Computed values

* Ti2Pt8Zn3InGa2 (space group I4/mmm): PET-OMat-S (machine-learned potential) cell volume V (Z = 2) 495.4 Å³
* CoPtAl6 (space group No. 187): PBEsol volume of the unit cell 118.2 Å³, number of formula units Z 1, volume per atom 14.78 Å³